Calculated properties

| Formula | Symmetry | Theory | Average volume per atom [Å^3/atom] |
|---|---|---|---|
| vacancy-ordered double perovskite Cs2PdI6 | - | AM05 | 39.3 |
| CaMg14CrO16 | Pmmm | r²SCAN+U | 9.7 |